MACE-MPA-0 (machine-learned potential) predicts that BAl6As6Sb [R3m, no. 160] has a B0 of 77 GPa.

HSE06 + spin-orbit coupling gives electrons in CaTa2O6 [Pm-3] an absolute Seebeck coefficient S(T = 600 K) at doping level N = 1e+18 cm⁻³ of -612 μV K⁻¹, an absolute Seebeck coefficient S(T = 600 K) at doping level N = 1e+19 cm⁻³ of -415 μV K⁻¹, an absolute Seebeck coefficient S(T = 600 K) at doping level N = 1e+20 cm⁻³ of -229 μV K⁻¹ and an absolute Seebeck coefficient S(T = 600 K) at doping level N = 1e+21 cm⁻³ of -92 μV K⁻¹.

HSE06 + spin-orbit coupling predicts that Bi2Ge3S6 [C2/m] has a Seebeck coefficient at zero doping and T = 300 K of -81 μV K⁻¹, a Seebeck coefficient at zero doping and T = 600 K of -132 μV K⁻¹ and a Seebeck coefficient at zero doping and T = 900 K of -114 μV K⁻¹.

r2SCAN meta-GGA gives TiSn2O6 [P4_2/mnm, no. 136] a frequency of the highest phonon mode of 778 1/cm, a first moment of the normalized phonon density of states of 384 1/cm, a Debye temperature from the mean phonon frequency of 736 K, a widest phononic band gap of 0 1/cm, an E_ZPE of 71.3 meV atom⁻¹ and a cv at 298 K of 0.437 J/(g K).

PET-MAD corrected by r2SCAN gives Zr3N [Pnma, no. 62] (temperature: 1200) a thermal expansion anisotropy (α_max − α_min along the cell axes) from 300 K to 1200 K in MD with a DFT-corrected potential of 2.0 10⁻⁶/K.

WC gives Ni3CuO [Pm-3m, no. 221] a lowest Γ-point phonon frequency excluding acoustic modes (imaginary reported as negative) of 138.2 1/cm.

r2SCAN meta-GGA gives LaMnInS3 [Pnma, no. 62] a me* along c of 1.8 mₑ, a b-axis electron effective mass of 2.1 mₑ and an electron effective mass along a of 10 mₑ.

HSE06 hybrid DFT gives BaZnSnSi2 [I-4m2, no. 119] (remark: doubtful: it includes the strain energy of another functional's geometry) a ΔEf of -0.15 eV per atom.